Simulation summary

At the PBE0, of the electrons alone, at long wavelengths level, ordered CsRb$_{1.5}$K$_{0.5}$TaO$_4$ (R3) shows a refraction index of 1.567 and a birefringence of 0.013.
According to r2SCAN with independent particles and r2SCAN's gap, at long wavelengths, aeschynite-type CaTa$_2$O$_6$ (using the r²SCAN-relaxed structure) has a refraction index of 2.17 and a birefringence of 0.0970.